First-principles data

PBEsol run on YNpSb2 (P4/mmm) finished: conventional cell volume = 114.2 Å³, number of formula units Z = 1
MS2 run on spinel ZnSc2S4 finished: conventional cell volume = 1152 Å³, number of atoms in the cell = 56
r²SCAN run on PrCoSbH (P4/nmm) finished: conventional cell volume = 139.9 Å³, number of formula units Z = 2
PET-OMat-S (machine-learned potential) run on Pt2Ti2GeSi3 (Pm) finished: conventional cell volume = 126.6 Å³, number of atoms in the cell = 8, volume per atom = 15.83 Å³
HSE06 run on Ba2HgWO6 (Fm-3m) finished: conventional cell volume (40 atoms) = 602.0 Å³
r2SCAN+U run on CsNiF6 (P-1) finished: conventional cell volume (Z = 1) = 129.0 Å³
PET-OMAD-S (machine-learned potential) run on MgPb4SnS6 (P2/m) finished: conventional cell volume (12 atoms) = 287.9 Å³
PBEsol run on Ge3Sn8C (P3m1) finished: conventional cell volume = 341.6 Å³, number of atoms in the cell = 12
r²SCAN run on Fe5PtPd4 (P4/mmm) finished: conventional cell volume = 137.5 Å³, number of formula units Z = 1, volume per atom = 13.75 Å³
HSE06 run on Pb2CuSi2O7Cl (P4bm) finished: conventional cell volume (26 atoms) = 379.9 Å³, volume per atom = 14.61 Å³
HSE06 run on IrCoNi2Al4 (I4mm) finished: conventional cell volume (Z = 2) = 193.5 Å³, volume per atom = 12.10 Å³
PET-OMat-S (machine-learned potential) run on WSi2C3 (Cmc2_1) finished: conventional cell volume (Z = 4) = 270.3 Å³, volume per atom = 11.26 Å³